{"formula": "triclinic Sr16Ru15O48", "sg": "P-1", "xc": "r2SCAN", "cell volume [Å³]": 970.1, "number of atoms in the cell": 79, "volume per atom [Å³]": 12.28}
{"formula": "orthorhombic Sr4V2O4(Se2O5)(SeO3)4", "sg": "Fdd2", "xc": "vdW-DF-cx", "cell volume [Å³]": 3865, "number of formula units Z": 8, "volume per atom [Å³]": 14.64}
{"formula": "orthorhombic SrPd5Sn3", "sg": "Pnma", "xc": "r2SCAN", "cell volume (36 atoms) [Å³]": 718.6}
{"formula": "monoclinic K3AgAu2As2", "sg": "C2/m", "xc": "HSE06", "cell volume [Å³]": 454.8, "number of atoms in the cell": 16}
{"formula": "Na2Zr9C6O6", "sg": "C2/m", "xc": "r2SCAN", "cell volume (Z = 2) [Å³]": 614.6, "volume per atom [Å³]": 13.36}
{"formula": "orthorhombic BaMgSe2", "sg": "Cmcm", "xc": "r2SCAN", "cell volume [Å³]": 476.5, "number of atoms in the cell": 16}
{"formula": "Pd3Co3Si2Ge", "sg": "Pm", "xc": "PBEsol", "cell volume (Z = 1) [Å³]": 114.7}
{"formula": "triclinic K4PbO4", "sg": "P-1", "xc": "r2SCAN", "cell volume (Z = 2) [Å³]": 374.6, "volume per atom [Å³]": 20.81}
{"formula": "tetragonal strontium molybdate", "xc": "PET-OMat-S (machine-learned potential)", "cell volume (24 atoms) [Å³]": 363.6}
{"formula": "orthorhombic HfZrNb2O8", "sg": "C222", "xc": "PBE", "cell volume [Å³]": 334.0, "number of atoms in the cell": 24}
{"formula": "TaTiRu3Co3", "sg": "P4mm", "xc": "PBEsol", "cell volume (8 atoms) [Å³]": 101.6, "volume per atom [Å³]": 12.70}
{"formula": "monoclinic Cu2HgIn2Se5", "sg": "Cm", "xc": "r2SCAN", "cell volume [Å³]": 510.4, "number of atoms in the cell": 20}
{"formula": "MnPt4Al3", "sg": "R-3m", "xc": "r2SCAN", "cell volume (hexagonal axes) [Å³]": 350.9, "number of formula units Z": 3, "volume per atom [Å³]": 14.62}
{"formula": "tetragonal HfRh2Au", "sg": "P4/mmm", "xc": "r2SCAN", "cell volume [Å³]": 62.96, "number of atoms in the cell": 4}
{"formula": "Cs2Y2MgZnSe6", "sg": "Amm2", "xc": "vdW-DF3-opt2", "cell volume [Å³]": 720.9, "number of formula units Z": 2, "volume per atom [Å³]": 30.04}
{"formula": "tetragonal K2Au", "sg": "I4/mcm", "xc": "r2SCAN", "cell volume [Å³]": 485.5, "number of formula units Z": 4}
{"formula": "orthorhombic Mg2CdSe2Te", "sg": "Cmc21", "xc": "HSE06", "cell volume (24 atoms) [Å³]": 701.7}
{"formula": "rhombohedral Ti9SnSi2C6", "sg": "R3m", "xc": "r2SCAN", "cell volume (hexagonal axes, 54 atoms) [Å³]": 671.2}
{"formula": "tetragonal Sr3FeWO7", "sg": "I4mm", "xc": "SevenNet-l3i5 (machine-learned potential)", "cell volume (Z = 2) [Å³]": 342.2}
{"formula": "tetragonal AgZnCrF6", "sg": "P42nm", "xc": "PBE+U", "cell volume (18 atoms) [Å³]": 245.9}
{"formula": "monoclinic Ti3PdSi4", "sg": "Pm", "xc": "PBEsol", "cell volume (Z = 1) [Å³]": 116.5, "volume per atom [Å³]": 14.57}
{"formula": "monoclinic Pd2Au3In2", "sg": "C2/m", "xc": "MACE-MPA-0 (machine-learned potential)", "cell volume [Å³]": 254.6, "number of atoms in the cell": 14}
{"formula": "GaSbO4", "sg": "C2/m", "xc": "PBEsol", "cell volume (Z = 4) [Å³]": 300.7, "volume per atom [Å³]": 12.53}
{"formula": "PtNiAl2", "sg": "Fm-3m", "xc": "r2SCAN", "cell volume (16 atoms) [Å³]": 210.2, "volume per atom [Å³]": 13.14}
{"formula": "In3Sn", "sg": "I4/mmm", "xc": "r2SCAN", "cell volume (8 atoms) [Å³]": 212.2}
{"formula": "tetragonal DyLuS2", "sg": "P4/mmm", "xc": "r2SCAN", "cell volume [Å³]": 80.60, "number of atoms in the cell": 4}
{"formula": "cubic MoPt2", "sg": "Fd-3m", "xc": "WC", "cell volume (Z = 8) [Å³]": 380.4, "volume per atom [Å³]": 15.85}
{"formula": "hexagonal In3PO4", "sg": "P63", "xc": "r²SCAN+rVV10", "cell volume (16 atoms) [Å³]": 275.8, "volume per atom [Å³]": 17.24}
{"formula": "tetragonal CoCuAl", "sg": "I4mm", "xc": "MACE-MPA-0 (machine-learned potential)", "cell volume (6 atoms) [Å³]": 70.91, "volume per atom [Å³]": 11.82}
{"formula": "monoclinic RbUO3Cl", "sg": "P21/m", "xc": "r2SCAN", "cell volume (Z = 2) [Å³]": 254.9}
{"formula": "orthorhombic Si2ZrO6", "sg": "Immm", "xc": "PBEsol", "cell volume [Å³]": 179.3, "number of formula units Z": 2, "volume per atom [Å³]": 9.959}
{"formula": "tetragonal Ta2RhAu", "sg": "P4/mmm", "xc": "BLYP", "cell volume (4 atoms) [Å³]": 69.69}